Calculated properties

Task: estimate the HSE06 + spin-orbit coupling result for Sc2OSe2 [C2/m, #12].
Answer: undoped Seebeck coefficient (best conducting, 900 K) 262 μV/K, undoped Seebeck coefficient (second, 900 K) -461 μV/K and undoped Seebeck coefficient (third, 900 K) 664 μV/K

Q: What does r²SCAN + spin-orbit coupling give for InSiTe3 [C2/m, #12] (remark: The undoped crystal's own electrons and holes change the coefficient by 10 μV/K or more up to 10¹⁸ per cm³ at 600 K and up to 10¹⁹ at 900 K, and the second set's often at heavier doping and lower temperature too. Those values, of which some even have their sign reversed, hang on the gap, and on giving electrons and holes the same relaxation time. r2SCAN usually makes a gap too narrow. HSE06 gives these bands a gap of 0.91 eV)?
A: The undoped Seebeck coefficient (600 K) is -23 μV/K and the undoped Seebeck coefficient (900 K) is -92 μV/K.